First-principles data

crystal, space group, functional, result
C9H8N4, No. 86, r2SCAN+rVV10, "electrons per atom (filled shells, C 2p) 2.6; band centre from the valence band top (filled shells, C 2p) -3.02 eV; electrons per atom (filled shells, H 1s) 0.7; band centre from the valence band top (filled shells, H 1s) -4.02 eV; electrons per atom (filled shells, N 2p) 3.2; band centre from the valence band top (filled shells, N 2p) -2.88 eV"
Ho5NiSb2, Pnma, r2SCAN+rVV10, "electrons per atom (filled shells, Sb 5p) 3.8; band centre from the Fermi level (filled shells, Sb 5p) -3.25 eV"
BaSiO3 (barium metasilicate), No. 2, DFT (r2SCAN), "electrons per atom (filled shells, Ba 5p) 5.9; band centre from the valence band top (filled shells, Ba 5p) -10.12 eV; electrons per atom (filled shells, Si 3p) 0.9; band centre from the valence band top (filled shells, Si 3p) -3.93 eV; electrons per atom (filled shells, O 2p) 5.3; band centre from the valence band top (filled shells, O 2p) -2.13 eV"
MnAlF5, C2/c, r2SCAN+U, "electrons per atom (filled shells, Mn 3d) 5.1; band centre from the valence band top (filled shells, Mn 3d) -1.60 eV; electrons per atom (filled shells, Al 3p) 0.5; band centre from the valence band top (filled shells, Al 3p) -5.79 eV; electrons per atom (filled shells, F 2p) 5.7; band centre from the valence band top (filled shells, F 2p) -4.36 eV"
Li4Ge9O20, No. 5, DFT (r2SCAN), "electrons per atom (filled shells, Ge 4s) 0.6; band centre from the valence band top (filled shells, Ge 4s) -7.34 eV; electrons per atom (filled shells, Ge 4p) 1.0; band centre from the valence band top (filled shells, Ge 4p) -4.20 eV; electrons per atom (filled shells, O 2p) 5.0; band centre from the valence band top (filled shells, O 2p) -2.35 eV"
Cd2Fe(PO4)2, P-1, r2SCAN+U, "electrons per atom (filled shells, Cd 4d) 9.9; band centre from the valence band top (filled shells, Cd 4d) -7.20 eV; electrons per atom (filled shells, Fe 3d) 6.1; band centre from the valence band top (filled shells, Fe 3d) -3.37 eV; electrons per atom (filled shells, P 3p) 1.0; band centre from the valence band top (filled shells, P 3p) -6.08 eV"
KPF6 (potassium hexafluorophosphate), No. 148, DFT (r2SCAN), "electrons per atom (filled shells, K 3p) 6.0; band centre from the valence band top (filled shells, K 3p) -9.04 eV; electrons per atom (filled shells, P 3p) 0.8; band centre from the valence band top (filled shells, P 3p) -5.36 eV; electrons per atom (filled shells, F 2p) 5.6; band centre from the valence band top (filled shells, F 2p) -2.24 eV"
Hf3PuCe2N6, No. 12, DFT (r2SCAN), "electrons per atom (filled shells, Ce 5d) 1.9; band centre from the Fermi level (filled shells, Ce 5d) -3.15 eV; electrons per atom (filled shells, Ce 4f) 1.1; band centre from the Fermi level (filled shells, Ce 4f) -1.10 eV; electrons per atom (filled shells, Pu 6d) 1.7; band centre from the Fermi level (filled shells, Pu 6d) -3.34 eV"
TiK2CsF6, No. 14, r2SCAN+U, "electrons per atom (filled shells, Cs 5p) 5.9; band centre from the valence band top (filled shells, Cs 5p) -9.27 eV; electrons per atom (filled shells, K 3p) 6.0; band centre from the valence band top (filled shells, K 3p) -14.09 eV; electrons per atom (filled shells, Ti 3d) 1.9; band centre from the valence band top (filled shells, Ti 3d) -3.60 eV"
CeLiCsCl5, No. 15, r2SCAN+U, "electrons per atom (filled shells, Cs 5p) 6.0; band centre from the valence band top (filled shells, Cs 5p) -7.58 eV; electrons per atom (filled shells, Ce 5d) 1.5; electrons per atom (filled shells, Ce 4f) 1.2; band centre from the valence band top (filled shells, Ce 4f) -0.18 eV; electrons per atom (filled shells, Cl 3p) 5.6"
Cu2SrSi, No. 166, DFT (r2SCAN), "electrons per atom (filled shells, Cu 3d) 9.8; band centre from the Fermi level (filled shells, Cu 3d) -3.74 eV; electrons per atom (filled shells, Si 3p) 3.9; band centre from the Fermi level (filled shells, Si 3p) -3.32 eV"
C12H13N3O4S, P-1, r2SCAN+rVV10, "electrons per atom (filled shells, C 2p) 2.6; band centre from the valence band top (filled shells, C 2p) -5.69 eV; electrons per atom (filled shells, H 1s) 0.7; band centre from the valence band top (filled shells, H 1s) -6.03 eV; electrons per atom (filled shells, O 2p) 4.4; band centre from the valence band top (filled shells, O 2p) -4.16 eV"
Na8Sb2Se, Immm, r2SCAN+rVV10, "electrons per atom (filled shells, Sb 5s) 1.7; band centre from the valence band top (filled shells, Sb 5s) -7.94 eV; electrons per atom (filled shells, Sb 5p) 4.8; band centre from the valence band top (filled shells, Sb 5p) -0.99 eV; electrons per atom (filled shells, Se 4p) 5.3; band centre from the valence band top (filled shells, Se 4p) -2.52 eV"
CaNi3RhC, P6/mmm, DFT (r2SCAN), "electrons per atom (filled shells, Ni 3d) 8.8; band centre from the Fermi level (filled shells, Ni 3d) -2.25 eV; electrons per atom (filled shells, Rh 4d) 8.5; band centre from the Fermi level (filled shells, Rh 4d) -2.26 eV; electrons per atom (filled shells, C 2p) 3.5; band centre from the Fermi level (filled shells, C 2p) -5.69 eV"
InNi8Zr3, No. 160, DFT (r2SCAN), "electrons per atom (filled shells, Zr 4d) 3.2; band centre from the Fermi level (filled shells, Zr 4d) -2.77 eV; electrons per atom (filled shells, Ni 3d) 8.8; band centre from the Fermi level (filled shells, Ni 3d) -2.19 eV; electrons per atom (filled shells, In 5s) 1.2; band centre from the Fermi level (filled shells, In 5s) -6.79 eV"
2H-tantalum disulphide, -, r2SCAN+rVV10, "electrons per atom (filled shells, Ta 5d) 3.8; electrons per atom (filled shells, S 3p) 4.4; band centre from the valence band top (filled shells, S 3p) -3.26 eV"